Simulation summary

r²SCAN+U run on Ga2NiO4 (Imma) finished: bulk modulus B = 193 GPa
GGA-PBEsol run on HgCd3Mg2S6 (P3m1) (remark: without LO-TO splitting) finished: maximum zone-center phonon frequency (no LO-TO splitting) = 378 cm-1
r²SCAN+rVV10 run on CaSb2F12 (P-1) finished: single-crystal elastic constant C11 = 29.7 GPa, single-crystal elastic constant C12 = 8.7 GPa, single-crystal elastic constant C13 = 13.8 GPa, single-crystal elastic constant C22 = 35.4 GPa, single-crystal elastic constant C23 = 20.2 GPa, single-crystal elastic constant C33 = 38.6 GPa
r2SCAN meta-GGA run on CuEr3GeS7 (P6_3) finished: V_zz at the Cu nucleus = 9.60 ×10²¹ V/m², EFG asymmetry parameter η at the Cu site = 0.00, Cu quadrupolar coupling constant C_Q (absolute value) = 51.1 MHz, frequency of the uppermost Cu NQR line = 25.5 MHz, V_zz at the Ge nucleus = -1.52 ×10²¹ V/m², EFG asymmetry parameter η at the Ge site = 0.00
r2SCAN meta-GGA run on TiSr3O5 (I4/mcm) finished: formation energy = -3.20 eV atom⁻¹
r²SCAN+U run on NiLa2O4 (P4_2/ncm) finished: magnetization M = 0.00 Bohr magnetons per atom
HSE06 hybrid DFT run on La6As2Te3S (C2/m) finished: calculated E_gap = 0.00 eV
r²SCAN+rVV10 with HSE06 band edges run on rhombohedral NaYS2 (10-14)/cubic Na2S (111) interface, lattice match 2 finished: valence-band edge of NaYS2 above that of Na2S = 0.115 eV, conduction-band edge of NaYS2 above that of Na2S = -0.289 eV
r2SCAN meta-GGA run on Sr6Y2Al4O15 (C2) finished: r2SCAN-BTE phonon thermal conductivity at 300 K, maximised over all directions = 1.29 W/(m K)
GGA-PBEsol run on PtFe2 (Fd-3m), parallel spins finished: unit cell dimension a = 6.657 Å, calculated density = 13.81 g cm⁻³, avg. NN distance r_NN = 2.489 Å
r²SCAN with HSE06 band edges run on chalcopyrite CuBSe2, selenium-site bromine (Br_Se) finished: zero-phonon energy for hole capture at a centre of charge 0 = 1.21 eV, reorganization energy for hole capture by the q = 0 defect = 0.19 eV, avg. phonon energy (h⁺ capture at q = 0) = 42 meV, Huang–Rhys factor (lower bound) for hole capture in the 0 charge state = 4.6, classical nonradiative hole-trapping barrier (defect charge 0 before capture) = 1.32 eV, free-to-bound emission peak (radiative hole capture, initial q = 0) = 1.01 eV
BEEF-vdW run on Pd3FeMn4 (Pmmm), at the lattice parameters of Mn4FeNi3 finished: magnetization M = 2.00 Bohr magnetons per atom
r2SCAN meta-GGA run on Mg3PdZn2 (Cmmm) finished: formation energy = -0.32 eV atom⁻¹
HSE06 + SOC run on AlAs0.75Sb0.25/In0.4375Ga0.5625As on InP0.9375Sb0.0625(110) finished: conduction-band edge of In0.4375Ga0.5625As above that of AlAs0.75Sb0.25 = -0.898 eV, valence-band edge of AlAs0.75Sb0.25 above that of In0.4375Ga0.5625As = -0.169 eV, calculated energy gap of AlAs0.75Sb0.25 = 1.563 eV, calculated energy gap of In0.4375Ga0.5625As = 0.496 eV
r²SCAN+rVV10 run on Ba3P2Se8 (P2_1/c) finished: distance between the nearest phosphorus and selenium atoms = 2.20 Å, distance between the nearest barium and selenium atoms = 3.29 Å
HSE06 hybrid DFT run on NaZnSO4F (C2/c) finished: electronic dielectric constant = 2.45, refractive index (RI) = 1.56, Δn = 0.031, sub-bandgap reflectance = 0.048, high-frequency polarizability α_∞ = 7.18 Å³ per formula unit
r²SCAN+U+rVV10 run on VBe2CsCl8 (R-3) finished: Be quadrupolar coupling constant C_Q (absolute value) = 0.425 MHz, frequency of the uppermost Be NQR line = 0.213 MHz, V_zz at the V nucleus = 7.04 ×10²¹ V/m², EFG asymmetry parameter η at the V site = 0.00, V quadrupolar coupling constant C_Q (absolute value) = 8.85 MHz, frequency of the uppermost V NQR line = 1.90 MHz
r2SCAN meta-GGA run on Al16Co3Zr4 (P4/mmm) finished: Im ε_inter at ħω = 3 eV = 16, Im ε_inter at ħω = 5 eV = 14
r2SCAN meta-GGA run on Cu2Sr2TeSeF2 (P4mm) finished: energy above the convex hull = 31 meV atom⁻¹, cohesive energy per atom = 4.42 eV atom⁻¹, calculated density = 5.85 g cm⁻³, heat of formation with spin-orbit effects included = -2.177 eV atom⁻¹
HSE06 hybrid DFT run on glassy Ta28.57O71.43, tantalum-site indium (In_Ta), avg. over sites (remark: this method failed its lab check; a learned potential made the glass) finished: transition level ε(3−/4−) measured from the VBM = 4.01 eV, transition level ε(3−/4−) measured down from the CBM = 0.87 eV, transition level ε(0/2−) measured from the VBM = 1.89 eV, transition level ε(0/2−) measured down from the CBM = 2.99 eV, transition level ε(2−/4−) measured from the VBM = 4.38 eV, transition level ε(2−/4−) measured down from the CBM = 0.50 eV
r²SCAN+rVV10 run on Y2I3 (C2/m) finished: cell volume per atom = 38.7 A^3/atom
r2SCAN meta-GGA run on OsPr2NaO6 (P2_1/c) (remark: 4f levels left out) finished: energy above the convex hull = 0.0 meV atom⁻¹, calculated density = 7.42 g cm⁻³, net non-4f magnetic moment = 0.00 μB per formula unit, heat of formation with spin-orbit effects included = -2.573 eV atom⁻¹
GGA-PBEsol run on Ni2PtMo (Pmm2) finished: cell volume per atom = 12.7 A^3/atom
r²SCAN+U run on Fe2(SeO3)3·H2O (P2_1/c) finished: effective mass of holes in the b direction = 3.9 m₀, hole effective mass m_h* at 5° from [001] = 8.5 m₀, m_h at 5° to the (100) plane normal = 8.8 m₀